Simulation summary

Within r²SCAN+U, β′-MoO3 is found to have a magnetic moment of 0.00 μB/formula unit.

Within HSE06+D3, ZnIn2GeN4 (I-42m, tetragonal) is found to have a total magnetization of 0.00 μB per formula unit.

Cs2AgPuBr6 (P-3m1, trigonal) was studied in r²SCAN+rVV10, where its total spin moment per formula unit equals 5.0 μB.

NbVSe4 (P2/m, monoclinic) was studied in r²SCAN+rVV10, where its total magnetic moment equals 0.00 μB per formula unit.

Within DFT-PBEsol, LiFeS2 (I-42d, tetragonal) is found to have a magnetic moment per formula unit of 0.00 μB.

GaTi7N8 (Fm-3m, cubic) was studied in DFT-r2SCAN, where its magnetic moment per formula unit equals 0.00 μB.

Within DFT-PBE, AgO (P63/mmc, hexagonal) is found to have a net moment of 0.00 μB/formula unit.

La3VO6 (P-62m, hexagonal) was studied in WC (remark: another spin order may be lower), where its magnetic moment per formula unit equals 1.99 μB.

Ca3Sc7Ge4Si4 (P1, triclinic) was studied in DFT-PBE, where its total spin moment equals 0.00 μB/formula unit.

Within MS2, HfVO4 (C2/m, monoclinic) is found to have a total spin moment per formula unit of 1.00 μB.

MnV2O6 (P21/c, monoclinic) was studied in r²SCAN+U, where its magnetic moment per formula unit equals 5.00 μB.

Within DFT-r2SCAN, RuO3 (R-3c) (remark: the magnetic order is undecided) is found to have a magnetic moment of 0.00 μB/formula unit.